Computed values

According to DFT-r2SCAN, the (0001) surface plane of trigonal Zr13Hg6N8 (P-3m1) has a surface energy per unit area of 0.9 J/m².
According to r²SCAN+rVV10, the (111) surface of Pb3SnTe4 (P4/mmm) (ending in half a plane of SnTe over PbTe) has a surface energy per unit area of 0.4 J/m².
At the SOGGA level, the (110) surface plane of orthorhombic CdHg2Se2Te (Cmc2_1) (19.8 Å thick film) (remark: doubtful: it includes the strain energy of another functional's geometry) shows a surface energy per unit area of 0.2 J/m².
According to DFT-r2SCAN, the (110) surface of SnSTe (Imma) (11.1 Å film) (remark: doubtful: this method may have relaxed the cell to another structure than the given one) has a surface energy per unit area of 0.2 J/m².